Calculated properties

## NiCs₂ICl₆ (I4/mmm)
r²SCAN+U+rVV10 results
net magnetization: 0.00 μ_B/atom